r²SCAN gives zinc-blende magnesium selenide [F-43m, cubic] a net moment of 0.0 μB per atom. r²SCAN+rVV10 predicts that hexagonal GeI2 (germanium diiodide) [P63mc, hexagonal] (remark: without LO-TO splitting) has a top optical phonon of 189 cm⁻¹. r²SCAN gives rhombohedral Ir7Ni2Y3 [R-3m, rhombohedral] an interband ε2 (3 eV) of 18 and an interband ε2 (5 eV) of 6.1. HSE gives cubic Cs6TeSO8F2 [F-43m, cubic] (+1.5% (111) biaxial strain) a lattice constant a of 12.29 Å, a density of 4.024 g/cm³, a mean distance to the nearest neighbour of 2.263 Å, a shortest distance from S to its first shell of neighbours of 1.478 Å, a longest distance from S to its first shell of neighbours of 1.478 Å and a strain normal to the (111) plane of -1.162 %. LDA gives cubic ordered RuGa0.5Al0.5 [Fm-3m, cubic] a lowest optical phonon at the zone centre (negative if imaginary) of 174.9 cm⁻¹. r²SCAN+rVV10 gives monoclinic HgKBr2Cl [P21/m, monoclinic] a nearest neighbours (Hg–Cl) of 2.39 Å, a nearest neighbours (Hg–Br) of 2.52 Å and a nearest neighbours (K–Cl) of 3.11 Å. r²SCAN+rVV10 gives rhombohedral Bi8Se9 [R-3m, rhombohedral] a shear modulus of 19.9 GPa, a Young's modulus of 50.2 GPa, a Poisson ratio of 0.26, a density of 7.82 g/cm³, a hydrostatic bulk modulus of 31.6 GPa and a universal anisotropy index of 1.8. HSE gives the (Ti_Mg + Al_Mg) complex in rock-salt magnesium oxide a binding energy (positive if they attract) (Fermi level at the valence band's top) of -0.82 eV, a binding energy (positive if they attract) (Fermi level at mid-gap) of -0.39 eV, a binding energy (positive if they attract) (Fermi level at the conduction band's bottom) of 0.15 eV and a binding energy (positive if they attract) (between neutral defects) of 0.15 eV. SevenNet-l3i5 (machine-learned potential) predicts that Sn7Pb7Si2 [P3m1] (remark: doubtful: it relaxed to a cell whose proportions differ from the given one's by over 8%) has a volume of 37 Å³ per atom. r²SCAN predicts that tetragonal ZrSrN2 [I41/amd, tetragonal] has a quadrupole coupling size (Zr) of 94.0 MHz, a highest NQR line (Zr) of 28.2 MHz, a field gradient Vzz (N) of 2.42 ×10²¹ V/m², a field gradient's asymmetry (N) of 0.84, a quadrupole coupling size (N) of 1.19 MHz and a highest NQR line (N) of 1.15 MHz. LDA predicts that trigonal MoNb5C3N3 [P3m1, trigonal] has a density of states within about 0.4 eV of the Fermi level of 0.369 states/eV per atom. r²SCAN gives trigonal IrScCaO6 [P-31c, trigonal] a sizes of spin moments (with spin-orbit coupling, Ir) of 0.71 μB and a net spin moment (with spin-orbit coupling) of 1.82 μB per formula unit. r²SCAN gives Y2GaSn2 [C2/m] a states at the Fermi level of 0.31 per eV per atom. HSE gives Ga2O2NCl5 [P-1] a theoretical band gap of 2.9 eV. r²SCAN gives rhombohedral Mn4SbSe8 [R-3m, rhombohedral] a field gradient Vzz (Sb) of -0.81 ×10²¹ V/m², a field gradient's asymmetry (Sb) of 0.00, a quadrupole coupling size (Sb) of 10.6 MHz and a highest NQR line (Sb) of 3.17 MHz. r²SCAN predicts that Y6CAs2 [P21/c] has a resistivity times mean free path along worst axis of 80.1 ×10⁻¹⁶ Ω m² and a spin polarisation of current of 52 %. r²SCAN+rVV10 predicts that monoclinic GaInAg2Te2Se2 [C2, monoclinic] has a field gradient Vzz (In) of 1.64 ×10²¹ V/m², a field gradient's asymmetry (In) of 0.52, a quadrupole coupling size (In) of 30.5 MHz, a highest NQR line (In) of 4.98 MHz, a field gradient Vzz (Ga) of -0.37 ×10²¹ V/m² and a field gradient's asymmetry (Ga) of 0.79. PET-OMAD-S (machine-learned potential) predicts that rhombohedral CuAlTe2 (copper aluminum ditelluride) [R3m, rhombohedral] (+4.5% [1-100] uniaxial strain, lateral dimensions fixed) has a lowest optical phonon at the zone centre (negative if imaginary) of 39.43 cm⁻¹. r²SCAN predicts that ScNiAl2 [Cmcm] has a net moment of 0.0 μB per atom. r²SCAN gives Y5Ag2 [C2/c] a states at the Fermi level of 0.80 per eV per atom. r²SCAN predicts that Ba3PtO6 [C2/m] has a site moments (Pt) of 0.63 μB. r²SCAN gives Bi2V3S6 [P63/mcm] a mean Bader basin volume (Bi) of 34.6 Å³, a mean Bader basin volume (V) of 9.2 Å³ and a mean Bader basin volume (S) of 22.5 Å³. AM05 predicts that Pd substituting for Ge in α-quartz GeO2 [P3121] (1 in 9) has a net spin moment of the cell of 2 μB and a largest spin moment on one atom of 0.832 μB. OFR2 predicts that NbMnPtAl [F-43m] has a volume of 14 Å³ per atom.